{"compound": "Ag2SnSe2S", "space_group": "Cmc21", "system": "Se vacancy, in the growth that favours it most", "method": "r2SCAN+rVV10 with HSE06 band edges", "remark": "further charges may be stable", "formation energy with Fermi level at valence band top (charge 0) [eV]": 0.92}
{"compound": "Zn2GeSiN4", "space_group": "P21", "system": "aluminum replacing silicon, in equilibrium with the phases into which the crystal would decompose", "method": "r2SCAN with HSE06 band edges", "remark": "further charges may be stable", "formation energy with Fermi level at valence band top (charge 0) [eV]": 2.29, "formation energy with Fermi level at valence band top (charge -1) [eV]": 2.98}
{"compound": "CaGeSiO5", "space_group": "C2/c", "system": "silicon-site vacancy, in the growth that favours it most", "method": "r2SCAN with HSE06 band edges", "remark": "further charges may be stable", "formation energy with Fermi level at valence band top (charge -2) [eV]": 11.00, "formation energy with Fermi level at valence band top (charge -3) [eV]": 14.08, "formation energy with Fermi level at valence band top (charge -4) [eV]": 17.63}
{"compound": "KNaTe", "space_group": "Pnma", "system": "fluorine replacing tellurium, in the growth that favours it most", "method": "r2SCAN+rVV10 with HSE06 band edges", "formation energy with Fermi level at valence band top (charge +1) [eV]": -0.78, "formation energy with Fermi level at valence band top (charge 0) [eV]": 1.26, "formation energy with Fermi level at valence band top (charge -1) [eV]": 4.50}
{"compound": "BaSb2Se4", "space_group": "P21/c", "system": "selenium-on-antimony antisite defect, site 4e at 0.01 0.51 0.36, in the growth that favours it most", "method": "r2SCAN+rVV10 with HSE06 band edges", "remark": "further charges may be stable", "formation energy with Fermi level at valence band top (charge +1) [eV]": 0.01, "formation energy with Fermi level at valence band top (charge -1) [eV]": 1.37}
{"compound": "sulvanite-type Cu3NbTe4", "system": "hydrogen interstitial defect, in the growth that favours it most", "method": "r2SCAN+rVV10 with HSE06 band edges", "formation energy with Fermi level at valence band top (charge +1) [eV]": 1.22, "formation energy with Fermi level at valence band top (charge 0) [eV]": 1.81, "formation energy with Fermi level at valence band top (charge -1) [eV]": 2.70}
{"compound": "Sm(IO3)3", "space_group": "P21/c", "system": "interstitial Li, in equilibrium with the phases into which the crystal would decompose", "method": "r2SCAN with HSE06 band edges", "remark": "further charges may be stable", "formation energy with Fermi level at valence band top (charge +1) [eV]": -1.50}
{"compound": "MgCd3Se4", "space_group": "P-43m", "system": "Ni on Mg's site, in the growth that favours it most", "method": "r2SCAN+rVV10 with HSE06 band edges", "formation energy with Fermi level at valence band top (charge +2) [eV]": 0.64, "formation energy with Fermi level at valence band top (charge +1) [eV]": 0.28, "formation energy with Fermi level at valence band top (charge 0) [eV]": 0.63, "formation energy with Fermi level at valence band top (charge -1) [eV]": 2.62}
{"compound": "WO2Cl2", "space_group": "Pmc21", "system": "S on Cl's site, in equilibrium with the phases into which the crystal would decompose", "method": "r2SCAN+rVV10 with HSE06 band edges", "remark": "further charges may be stable", "formation energy with Fermi level at valence band top (charge +3) [eV]": -3.13, "formation energy with Fermi level at valence band top (charge +2) [eV]": -1.25, "formation energy with Fermi level at valence band top (charge 0) [eV]": 2.02, "formation energy with Fermi level at valence band top (charge -1) [eV]": 4.06}
{"compound": "KTlO2", "space_group": "R-3m", "system": "Mg on Tl's site, in the growth that favours it most", "method": "r2SCAN with HSE06 band edges", "remark": "further charges may be stable", "formation energy with Fermi level at valence band top (charge +1) [eV]": 1.10, "formation energy with Fermi level at valence band top (charge 0) [eV]": 1.60, "formation energy with Fermi level at valence band top (charge -1) [eV]": 2.46}
{"compound": "CaSc2TiO6", "space_group": "R3", "system": "scandium-on-calcium antisite defect, in the growth that favours it most", "method": "r2SCAN with HSE06 band edges", "remark": "further charges may be stable; Its formation energy is below zero at every Fermi level, so either the crystal takes up this defect in bulk, or a competing phase that would limit it isn't listed", "formation energy with Fermi level at valence band top (charge +1) [eV]": -4.26}
{"compound": "K6Na3GaSb4", "space_group": "P63/mmc", "system": "hydrogen interstitial defect, in the growth that favours it most", "method": "r2SCAN+rVV10 with HSE06 band edges", "formation energy with Fermi level at valence band top (charge +1) [eV]": 0.61, "formation energy with Fermi level at valence band top (charge 0) [eV]": 1.76, "formation energy with Fermi level at valence band top (charge -1) [eV]": 2.16}
{"compound": "KCuZrS3", "space_group": "Cmcm", "system": "copper-site vacancy, in the growth that favours it most", "method": "r2SCAN with HSE06 band edges", "formation energy with Fermi level at valence band top (charge +1) [eV]": 0.95, "formation energy with Fermi level at valence band top (charge 0) [eV]": 0.71, "formation energy with Fermi level at valence band top (charge -1) [eV]": 0.72}
{"compound": "BaRh2Ge4S6", "space_group": "Pbca", "system": "nitrogen replacing sulfur, site 8c at 0.01 0.11 0.96, in the growth that favours it most", "method": "r2SCAN with HSE06 band edges", "remark": "further charges may be stable", "formation energy with Fermi level at valence band top (charge +1) [eV]": 2.88, "formation energy with Fermi level at valence band top (charge 0) [eV]": 2.66, "formation energy with Fermi level at valence band top (charge -1) [eV]": 2.84}
{"compound": "BaCu4S3", "space_group": "Cmcm", "system": "phosphorus replacing sulfur, site 4c at 0 0.94 0.25, in the growth that favours it most", "method": "r2SCAN with HSE06 band edges", "remark": "The perfect crystal gains by a distortion that a defect or a carrier set off in another calculation, so it is probably unstable at 0 K, and these numbers are for the undistorted form", "formation energy with Fermi level at valence band top (charge 0) [eV]": 1.14, "formation energy with Fermi level at valence band top (charge -1) [eV]": 1.16}
{"compound": "Cd5OS4", "space_group": "I-4m2", "system": "cadmium-site vacancy, site 4e at 0 0 0.22, in the growth that favours it most", "method": "r2SCAN with HSE06 band edges", "remark": "further charges may be stable", "formation energy with Fermi level at valence band top (charge -2) [eV]": 5.46}